Formula	Space group	System	Theory	Remark	Result
Ta₂W₂O₁₁	R3̄m, #166	-	r2SCAN+rVV10	-	shear modulus of elasticity 26.4 GPa; elastic modulus 68.9 GPa; Poisson's ratio ν 0.31; ρ 6.55 g/cm^3; bulk modulus (K) 42.8 GPa; universal anisotropy index A^U 2.5
GdRuO₄	P1̄, #2	at 300 K	r2SCAN	-	cubic-to-harmonic force ratio in percent at classical thermal displacements 15; percentage of the inverse lifetime of heat-carrying phonons due to four-phonon collisions 8; tunnelling contribution as a percentage of thermal conductivity 13
Sc₂Zn₂Sn	P4/mbm, #127	-	r2SCAN	-	Vzz at the Sc nucleus -3.98 ×10²¹ V/m²; η of the EFG at Sc 0.22; magnitude of CQ(Sc) 21.2 MHz; highest Sc NQR frequency 4.51 MHz; Vzz at the Zn nucleus -6.07 ×10²¹ V/m²; η of the EFG at Zn 0.91
amorphous Si0.7Nb0.3O1.84N0.2 on 4H-SiC	-	-	r2SCAN with hybrid band edges	a learned potential made the glass	valence band offset (barrier for holes) 2.217 eV
Sc₂FePt	P4/mmm, #123	-	r2SCAN	-	width of the hyperbolic region 0.00 eV; mean imaginary part of the interband dielectric function from 800 to 2500 nm 21
ordered Hg₀.₇₅Cd₀.₂₅S	I4̄2m, #121	In_Cd defect, in the growth that favours it most	r2SCAN+rVV10 with HSE06 band edges	Its formation energy is below zero at every Fermi level, so either the crystal takes up this defect in bulk, or a competing phase that would limit it isn't listed	E_form at the VBM (q = +1) -0.96 eV; E_form at the VBM (q = 0) -0.15 eV
Cs₃ZrF₇	Cm, #8	-	r2SCAN	-	electron DOS effective mass 0.54 m_0; effective density of states for electrons at T = 300 K 1e+19 per cm³; energy of the next conduction band above the lowest one 0.21 eV; valence-band hole effective mass 38 m_0; mdh* 21 m_0; effective valence band density of states (300 K) 2.4e+21 per cm³
ordered VI₀.₇₅Br₁.₂₅	Cm, #8	-	r2SCAN+D3(BJ)	not the ground state	total magnetic moment per atom 1.00 μB/atom
C₁₈H₁₈BNO	P1̄, #2	-	r2SCAN+rVV10	-	convex hull distance ΔE_hull 253 meV per atom; cohesive energy per atom 5.04 eV per atom; ρ 1.35 g/cm^3
Ni5SbSe2	I4/mmm	-	r2SCAN+rVV10	-	average Bader charge of Ni 0.07 e; average Bader charge of Sb 0.34 e; average Bader charge of Se -0.35 e
ordered Ta₀.₅Nb₀.₅SnSe₃Te	P3m1, #156	-	HSE06	doubtful: it includes the strain energy of another functional's geometry	formation enthalpy -0.50 eV per atom
KRaEuWO₆	F4̄3m, #216	-	r2SCAN	-	Vzz at the K nucleus -0.026 ×10²¹ V/m²; η of the EFG at K 0.00; magnitude of CQ(K) 0.039 MHz; highest K NQR frequency 0.019 MHz; Vzz at the Ra nucleus -0.59 ×10²¹ V/m²; η of the EFG at Ra 0.00
Ag2InSiTe4	Fmm2	-	r2SCAN+rVV10	-	ε2^inter(0.5 eV) 0.03; ε2^inter(0.75 eV) 0.65; ε2^inter(1 eV) 1.4; ε2^inter(1.25 eV) 2.8; ε2^inter(1.5 eV) 4.1; ε2^inter(2 eV) 3.7
cubic quadruple perovskite CaMn₇O₁₂	-	-	HSE06	-	calculated energy gap for one spin direction 4.72 eV
CaGa2As2	P63/mmc	interstitial H	r2SCAN with HSE06 band edges	-	transition level ε(0/−) measured from the VBM 0.01 eV; transition level ε(0/−) measured down from the CBM 0.47 eV
VNi₁₄Si	P4/mmm, #123	-	r2SCAN	-	magnetisation μ0M 0.42 T
potassium chloride (110) (Fm3̄m)/beryllium selenide (110) (F4̄3m)	-	-	r2SCAN+rVV10	-	ideal work of separation (W_sep) 0.317 J/m^2; minimum atom–atom distance between film and substrate 2.03 angstrom; interfacial dipole energy -1.90 eV
β-ammonium lithium sulfate	Pna2₁, #33	-	r2SCAN	-	average Bader charge of Li 0.91 e; average Bader charge of N -1.17 e; average Bader charge of H 0.51 e; average Bader charge of S 4.10 e; average Bader charge of O -1.46 e
Ba₂Pt₃AuGe₄	P4̄m2, #115	-	r2SCAN	-	nearest-neighbour Pt–Ge distance 2.57 angstrom; nearest-neighbour Au–Ge distance 2.63 angstrom; nearest-neighbour Ba–Ge distance 3.39 angstrom
SrGaTaO₅	C2/c, #15	Mg_Ga defect	r2SCAN with HSE06 band edges	-	number of unpaired spins in charge state +2 1; number of unpaired spins in charge state +1 0.00; number of unpaired spins in charge state 0 1; number of unpaired spins in charge state -1 0.00
rutile stannic oxide	-	S_O defect	r2SCAN with HSE06 band edges	-	zero-phonon transition energy for electron capture by the q = +1 defect 1.71 eV; relaxation energy E_rel (electron capture, initial charge +1) 0.70 eV; mean energy of the phonons coupled to electron capture by a center of charge +1 57 meV; Huang–Rhys factor (lower bound) for electron capture in the +1 charge state 12.3; classical electron capture barrier for charge state +1 0.36 eV; peak emission energy Eem for electron capture at charge +1 (if radiative) 1.01 eV
M-type holmium orthotantalate	-	Mg_Ho defect	r2SCAN with HSE06 band edges	4f levels left out	transition level ε(3+/2+) measured down from the CBM 5.31 eV
Hf₅Te₄(110) (I4/m)/MgPdF₆(112̄0) (R3̄)	-	-	r2SCAN+rVV10	this method failed a lab check: work of separation	ideal work of separation (W_sep) 3.59 J/m^2
MnPt₃Ga₂	C2/m, #12	-	r2SCAN	-	DOS at the Fermi level (SOC included) 0.21 per eV per atom